Task: estimate the the study of adsorption in HSE06+D4 (starting from r2SCAN+rVV10's structures) result for an AgZn₂InTe₄(1 0 2) slab (space group I-42m, #121).
Answer: O adsorption energy (HSE06+D4) 1.98 eV, S adsorption energy (HSE06+D4) 0.55 eV and ΔE_O* − ΔE_S* at the HSE06-D4 level 1.432 eV

Task: estimate the the study of adsorption in HSE06+D4 (starting from r2SCAN+rVV10's structures) result for the (120) surface of Zn5Te4Se (space group I-4).
Answer: O adsorption energy (HSE06+D4) 1.95 eV, S adsorption energy (HSE06+D4) 0.49 eV and ΔE_O* − ΔE_S* at the HSE06-D4 level 1.463 eV